{"formula": "Ca3FeN3", "sg": "Cmcm", "xc": "GGA-PBEsol", "cell volume (28 atoms) [Å³]": 410.3}
{"formula": "monoclinic RbPdPuS3", "sg": "P21/m", "xc": "r2SCAN+rVV10", "unit cell volume (12 atoms) [Å³]": 314.9, "volume per atom [Å³]": 26.24}
{"formula": "hcp metallic lithium", "sg": "P63/mmc", "xc": "GGA-PBE", "volume of the conventional unit cell [Å³]": 40.30, "number of atoms in the cell": 2}
{"formula": "TiSnP2I2", "sg": "Pm", "xc": "rev-vdW-DF2", "volume of the conventional unit cell [Å³]": 169.1, "number of formula units Z": 1, "volume per atom [Å³]": 28.19}
{"formula": "orthorhombic osmium sesquisilicide", "sg": "Pbcn", "xc": "rVV10", "conventional cell volume [Å³]": 584.0, "number of atoms in the cell": 40}
{"formula": "Sc3Cd2In", "sg": "P4/mmm", "xc": "BEEF-vdW", "cell volume V (Z = 1) [Å³]": 135.8}
{"formula": "tetragonal Sc4BiSe3", "sg": "I4/mmm", "xc": "BEEF-vdW", "unit cell volume [Å³]": 364.3, "number of formula units Z": 2}
{"formula": "trigonal Sn2SiGe3", "sg": "P3m1", "xc": "SevenNet-l3i5 (machine-learned potential)", "cell volume V [Å³]": 323.4, "number of atoms in the cell": 12, "volume per atom [Å³]": 26.95}
{"formula": "HfFeIrZn", "sg": "F-43m", "xc": "MS-B86bl", "cell volume V [Å³]": 232.2, "number of atoms in the cell": 16}
{"formula": "trigonal ScTi4N4", "sg": "P-3m1", "xc": "r²SCAN", "unit cell volume (Z = 1) [Å³]": 97.11, "volume per atom [Å³]": 10.79}
{"formula": "hexagonal CeNi2Al3", "sg": "P6/mmm", "xc": "r2SCANh", "unit cell volume [Å³]": 98.16, "number of atoms in the cell": 6}
{"formula": "orthorhombic Y4Se3", "sg": "Cmmm", "xc": "r²SCAN", "cell volume V [Å³]": 364.0, "number of formula units Z": 2}
{"formula": "tetragonal TlAlS2", "sg": "I4/mcm", "xc": "PET-OMat-S (machine-learned potential)", "unit cell volume (16 atoms) [Å³]": 417.7, "volume per atom [Å³]": 26.11}
{"formula": "tetragonal Nb5Fe", "sg": "P4/mmm", "xc": "MACE-MPA-0 (machine-learned potential)", "cell volume V (Z = 1) [Å³]": 101.9}
{"formula": "orthorhombic Ag2SnSiS4", "sg": "Pmn21", "xc": "r²SCAN", "cell volume V (16 atoms) [Å³]": 364.5, "volume per atom [Å³]": 22.78}
{"formula": "Hf2ZrMoO8", "sg": "P-42m", "xc": "r²SCAN", "cell volume V (12 atoms) [Å³]": 129.5}
{"formula": "monoclinic Ni2IrTe4", "sg": "C2/m", "xc": "r²SCAN", "unit cell volume (14 atoms) [Å³]": 295.0}
{"formula": "orthorhombic NiBeB", "sg": "Cmcm", "xc": "r²SCAN", "cell volume V (Z = 4) [Å³]": 96.00}
{"formula": "Al", "sg": "R-3m", "xc": "r²SCAN", "cell volume V (hexagonal axes, 9 atoms) [Å³]": 144.2}
{"formula": "LaPdGe3", "sg": "I4mm", "xc": "r²SCAN", "volume of the conventional unit cell (Z = 2) [Å³]": 203.0, "volume per atom [Å³]": 20.30}
{"formula": "cubic BaCd", "sg": "Pm-3m", "xc": "revPBE+D3(BJ)", "cell volume (Z = 1) [Å³]": 73.00}
{"formula": "hexagonal Zr3Ti2Ir3", "sg": "P63/mcm", "xc": "GGA-PBEsol", "unit-cell volume (16 atoms) [Å³]": 278.2}
{"formula": "tetragonal AuCuAs2O2Se2", "sg": "P-4m2", "xc": "GGA-PBEsol", "cell volume [Å³]": 121.5, "number of atoms in the cell": 8}
{"formula": "Mg2AgZn2Hg", "sg": "C2/m", "xc": "PET-MAD-S 1.6 (machine-learned potential)", "cell volume [Å³]": 216.4, "number of atoms in the cell": 12, "volume per atom [Å³]": 18.03}